{"compound": "orthorhombic La2RhN3", "space_group": "No. 71", "method": "r2SCAN", "highest phonon energy [meV]": 100}
{"compound": "tetragonal Ti2Ta2In", "space_group": "No. 139", "method": "PBEsol with spin–orbit coupling", "highest phonon energy [meV]": 31}
{"compound": "AlAs", "system": "p-type conduction", "method": "PBEsol on HSE06 bands with spin–orbit coupling", "highest phonon energy [meV]": 49}
{"compound": "tetragonal ZrNi2Si2", "space_group": "No. 139", "method": "r2SCAN", "highest phonon energy [meV]": 61}
{"compound": "Nb4Mo3Ru", "space_group": "Pmmm", "method": "r2SCAN", "highest phonon energy [meV]": 33}
{"compound": "Sc5AsS5", "space_group": "C2/m", "method": "r2SCAN", "highest phonon energy [meV]": 41}
{"compound": "Sc3RuPt2Ga3", "space_group": "P-62m", "method": "r2SCAN", "highest phonon energy [meV]": 34}
{"compound": "tetragonal La5BiTe4", "space_group": "No. 139", "method": "r2SCAN", "highest phonon energy [meV]": 18}